| crystal | symmetry | functional | average hole effective mass [m_e] |
|---|---|---|---|
| Ba$_{6}$In$_{2}$O$_{8}$(O$_{2}$) | I4/m | r2SCAN, averaged at 300 K, over all directions | 10.00 |
| Ag$_{2}$SiTe$_{2}$S | Cmc2$_{1}$ | r2SCAN+rVV10, averaged at 300 K | 0.73 |